Calculated properties

formula & space group & theory & bulk modulus [GPa] \\
\hline
trigonal AgRhMg & #156 & r2SCAN meta-GGA & 121 \\